Fe5Si2B (I4/mcm) was studied in r²SCAN, where its elongation of the equilibrium crystal habit equals 1, its Wulff shape flatness equals 1.2, its Wulff-averaged surface energy equals 2.035 J/m^2, its formation energy at a particle size of 5 nm equals -0.056 eV/atom and its Wulff shape sphericity Ψ equals 0.96.

brownmillerite Ca$_2$Fe$_2$O$_5$ was studied in r²SCAN+U, where its elongation of the equilibrium crystal habit equals 1.12, its Wulff shape flatness equals 1.06, its Wulff-averaged surface energy equals 1.32 J/m^2, its formation energy at a particle size of 5 nm equals -2.323 eV/atom and its Wulff shape sphericity Ψ equals 0.96.

Within r²SCAN, Hf3TiO8 (I-42m) is found to have an elongation of the equilibrium crystal habit of 1, a Wulff shape flatness of 1.151, a surface area fraction of the dominant form on the equilibrium crystal shape of 47 %, a Wulff-averaged surface energy of 1.47 J/m^2, a formation energy at a particle size of 5 nm of -3.521 eV/atom and a Wulff shape sphericity Ψ of 0.95.

Within r²SCAN, LaLuO$_3$ (Pnma, No. 62) is found to have an elongation of the equilibrium crystal habit of 1.04, a Wulff shape flatness of 1.04, a Wulff-averaged surface energy of 1.225 J/m^2, a formation energy at a particle size of 5 nm of -3.639 eV/atom and a Wulff shape sphericity Ψ of 0.93.